DFT (r2SCAN) gives tetragonal Eu1 Si2 Zn2 in I4/mmm a shear modulus of 47 GPa. DFT (PBEsol) predicts that the Fe_{W} defect (next to 6 S) in a sheet of Mo1 S4 Se2 W2 (dopant: Fe, 25%) has a net spin moment of the cell of 2 μB and a largest spin moment on one atom of 1.726 μB. r²SCAN+rVV10 predicts that orthorhombic Br1 F3 in Cmc2₁ has a shear modulus of 10 GPa and a Young's modulus of 25 GPa. DFT (r2SCAN) predicts that tetragonal Nb1 O5 P1 in P4/n has a static dielectric constant of 11.1. r²SCAN+rVV10 gives tetragonal Rb2 Sn1 Te5 in I4/mcm a volume of 36.5 Å³/atom. DFT (PBEsol) predicts that wurtzite GeC has a volume of 12.0 Å³/atom. DFT (r2SCAN) gives trigonal Ca1 I2 in P-3m1 an electron effective mass of 0.77 m_e. r²SCAN+rVV10 gives tetragonal B2 Be3 Si1 in I-42d a volume of 8.6 Å³/atom.